Calculations on TlMgAsO4·6H2O (Pmn21) with r²SCAN + spin-orbit coupling yield a r2SCAN gap with the coupling of 4.76 eV.

Calculations on Ti_i in orthorhombic Si2CN4 (Aea2, orthorhombic) with HSE06 hybrid DFT yield a transition level above valence band (0/-1) of 3.87 eV, a transition level below conduction band (0/-1) of 1.93 eV, a transition level above valence band (-1/-2) of 4.40 eV and a transition level below conduction band (-1/-2) of 1.40 eV.